r2SCAN predicts that Ba5 Mn1 N5 [C2/m] has an average QTAIM atomic volume of Ba of 32.9 Å3, an average QTAIM atomic volume of Mn of 7.9 Å3 and an average QTAIM atomic volume of N of 18.1 Å3.